Rb2NaLiSe2 (Ibam) by r²SCAN+rVV10 → energy of formation -1.34 eV/atom
cesium actinium tin selenide CsAcSnSe3 (P2_1/m, #11) by r²SCAN+rVV10 → energy above hull 42 meV/atom, cohesive energy 4.22 eV/atom, density 5.12 g/cm³, formation energy with spin-orbit coupling -1.515 eV/atom
Ag2Au3Ga2 intermetallic (C2/m, #12) by r2SCAN → mean interband ε2 from 800 to 2500 nm 56
iron molybdenum telluride FeMoTe2 (P3m1, #156) by r²SCAN with spin–orbit coupling → magnetic anisotropy constant 1.14 MJ/m³, magnetic anisotropy energy 0.66 meV per magnetic atom
strontium rhodium platinum boride Sr2Rh4PtB4 (Fmmm, #69) by r2SCAN → permittivity at 633 nm (ε1) -2.9, permittivity at 633 nm (ε2) 18
CaLaPdPt intermetallic (Amm2, #38) by r2SCAN → states at the Fermi level 0.54 per eV per atom
SrCaPb2Br8 (P2/m) by r²SCAN shifted to the HSE06 gap with spin–orbit coupling → refractive index at 589 nm (at 37° from c) 2.05, refractive index at 589 nm (at 37° from a) 2.09, refractive index at 589 nm (along b) 2.12
Hf12TiN7 (R-3) by r2SCAN → field gradient Vzz (Ti) 0.35 ×10²¹ V/m², field gradient's asymmetry (Ti) 0.00, quadrupole coupling size (Ti) 2.09 MHz, highest NQR line (Ti) 0.447 MHz
Fe2Rh intermetallic (Cmmm, #65) by r²SCAN with spin–orbit coupling → magnetic anisotropy constant 0.46 MJ/m³, magnetic anisotropy energy 0.056 meV per magnetic atom, magnetic anisotropy field 0.55 T, magnetic hardness parameter 0.36, bound on the energy product 686 kJ/m³, spin magnetisation 2.11 T
zirconium sulfide ZrS2 (P6_3mc, #186) by r²SCAN with spin–orbit coupling (remark: The undoped crystal's own electrons and holes change the coefficient by 10 μV/K or more up to 10¹⁸ per cm³ at 900 K, and the second set's often at heavier doping and lower temperature too. Those values hang on the gap, and on giving electrons and holes the same relaxation time. r2SCAN usually makes a gap too narrow. HSE06 gives these bands a gap of 1.77 eV) → undoped conductivity over relaxation time (600 K) 9.4e-05 ×10¹⁸ per Ω m s, undoped conductivity over relaxation time (900 K) 0.010 ×10¹⁸ per Ω m s
Li3Cm(BO3)2 (P2_1/c, #14) by r2SCAN → nearest neighbours (B–O) 1.37 Å, nearest neighbours (Li–O) 1.87 Å, nearest neighbours (Cm–O) 2.35 Å
FrRb2Ag3Bi2 intermetallic (R-3m, #166) by PBEsol → hole mass (harmonic mean over directions) 0.502 m_e, shear modulus (Hill average) 9.53 GPa, Young's modulus (Hill average) 24.36 GPa, elastic constant C11 30.10 GPa, elastic constant C12 11.99 GPa
Ba5Bi2OTe (P4/mmm, #123) by r²SCAN with spin–orbit coupling (remark: The undoped crystal's own electrons and holes change the coefficient by 10 μV/K or more up to 10¹⁸ per cm³ at 600 K and up to 10¹⁹ at 900 K, and the second set's often at heavier doping and lower temperature too. Those values hang on the gap, and on giving electrons and holes the same relaxation time. r2SCAN usually makes a gap too narrow) → undoped carriers of each sign (300 K) 3.1e+16 per cm³, undoped carriers of each sign (600 K) 1.1e+18 per cm³, undoped carriers of each sign (900 K) 5.6e+18 per cm³
Pd(100) with a c-BN(110) overlayer by r²SCAN+rVV10 (remark: an idealized interface; this method failed its lab check) → inverse interface capacitance with relaxed ions -1.6 m²/F, added equivalent oxide thickness with relaxed ions -0.5 Å
La2Rh5Ga2Sn intermetallic (P4/mbm, #127) by r2SCAN → permittivity at 633 nm (ε1) 2.4, permittivity at 633 nm (ε2) 22
V2PtN (R-3m) by r2SCAN → colour CIELAB (L*) 84, colour CIELAB (a*) -5, colour CIELAB (b*) 8, colour CIELAB (C*) 10